Computed values

Hg3Zn2Te5 in R3m by r2SCAN+D4 => unit cell volume (hexagonal axes) 966.0 Å³, number of formula units Z 3, volume per atom 32.20 Å³
K4CdP2 in R-3m by WC => unit cell volume (hexagonal axes) 741.3 Å³, number of formula units Z 3
La2CoPN in P21/m by r²SCAN => cell volume (10 atoms) 196.3 Å³
SrCuSb in P63/mmc by PET-OMat-S (machine-learned potential) => unit cell volume (6 atoms) 158.3 Å³
tetragonal ZnAgHf2 in P4mm by r²SCAN => unit cell volume 75.36 Å³, number of atoms in the cell 4
tetragonal TiZrNbHfO8 in I-4 by PBE => conventional cell volume (24 atoms) 266.9 Å³
tetragonal WGe2 in I4/mmm by mBEEF => cell volume 88.41 Å³, number of atoms in the cell 6, volume per atom 14.73 Å³
monoclinic ZnCoCa2O6 in C2/m by PBEsol => volume of the unit cell (Z = 2) 213.4 Å³
TiTcSn4 in I422 by r²SCAN => volume of the unit cell 248.4 Å³, number of atoms in the cell 12
orthorhombic Cr6WV5 in Cmmm by r²SCAN => unit cell volume 309.6 Å³, number of atoms in the cell 24, volume per atom 12.90 Å³
Ga4PAs2Sb in Pm by PET-MAD-S 1.6 (machine-learned potential) => volume of the unit cell (8 atoms) 188.9 Å³, volume per atom 23.61 Å³
orthorhombic Mg4SeSTe2 in Aem2 by WC => cell volume V (32 atoms) 928.6 Å³, volume per atom 29.02 Å³
hexagonal Ir5La in P6/mmm by r²SCAN => unit cell volume 107.2 Å³, number of atoms in the cell 6
orthorhombic GaPtHf2 in Pmmm by r²SCAN => conventional cell volume 71.47 Å³, number of atoms in the cell 4, volume per atom 17.87 Å³
orthorhombic Rh3Sr2Ge5 in Ibam by r²SCAN => unit cell volume 756.0 Å³, number of formula units Z 4
monoclinic Al2S2Se in C2/m by PET-MAD-S 1.6+D3(BJ) (machine-learned potential) => unit cell volume 420.0 Å³, number of formula units Z 4, volume per atom 21.00 Å³
cinnabar-phase CdTe by CHGNet 0.3.0 (machine-learned potential) => unit cell volume (Z = 3) 195.4 Å³, volume per atom 32.56 Å³
hexagonal Mg3LaN3 in P63/m by r²SCAN => unit cell volume (Z = 2) 220.4 Å³
monoclinic Co2Ti3ZrGe2 in Pm by r²SCAN => unit cell volume 124.0 Å³, number of formula units Z 1, volume per atom 15.50 Å³
tetragonal FeMn2Nb in P4/mmm by r²SCAN (remark: doubtful: it relaxed to a cell whose proportions differ from the given one's by over 8%) => volume of the unit cell 57.32 Å³, number of formula units Z 1
AgFeV2O7 in P-1 by r²SCAN => volume of the conventional unit cell 282.0 Å³, number of formula units Z 2, volume per atom 12.82 Å³
hexagonal Gd3BWO9 in P63 by PBE+U => unit cell volume (Z = 2) 359.5 Å³, volume per atom 12.84 Å³
cubic Mn2W in Fd-3m by MACE-MPA-0 (machine-learned potential) => unit cell volume (24 atoms) 302.1 Å³
tetragonal GaInZnTe4 in I-4 by PBEsol => conventional cell volume (Z = 2) 435.9 Å³
TaWMo2Ge4Si4 in Imm2 by HSE06 => volume of the unit cell 344.6 Å³, number of formula units Z 2
Cr3Mn in Cmcm by PBEsol => volume of the conventional unit cell (Z = 4) 174.8 Å³, volume per atom 10.92 Å³
Y7MoSi8O28 in P1 by HSEsol => cell volume (Z = 1) 543.8 Å³
monoclinic C28H32ZnO9 in C2 by rVV10 (remark: doubtful: the cell isn't fully relaxed) => unit cell volume 1252 Å³, number of formula units Z 2
orthorhombic PtSbSe in Pmn21 by LDA => cell volume V (Z = 2) 131.9 Å³, volume per atom 21.99 Å³
β-Ga2Se3 in Cc by r2SCAN+rVV10 => unit cell volume 492.2 Å³, number of atoms in the cell 20
hexagonal Y2C in P63/mmc by PBEsol => cell volume V (6 atoms) 135.7 Å³, volume per atom 22.62 Å³
orthorhombic RbO2Cl in Cmcm by PET-MAD-S 1.6 (machine-learned potential) => cell volume V 316.1 Å³, number of formula units Z 4